Simulation summary

[r2SCAN+rVV10] ZrRb2Br8 in C2/m, No. 12: CBM effective mass = 1.50 m₀
[HSE06 on a learned potential's paths] orthorhombic ZrCaO3, vacancy-mediated calcium self-diffusion, ion charge: 2, path: the easiest: migration energy barrier = 2.74 eV
[r2SCAN+U] MnTi4(PO4)6 in R-3: effective density of states in the valence band at 300 K = 4.8e+20 per cm³, energy separation to the next valence band of the same spin = 0.00 eV, energy separation between the spin-up and spin-down valence-band maxima = 0.11 eV
[r2SCAN+rVV10] hexagonal MoN (10-10)/rhombohedral NaLuS2 (10-14): minimum interfacial distance = 2.28 Å, interface dipole Δ = 1.54 eV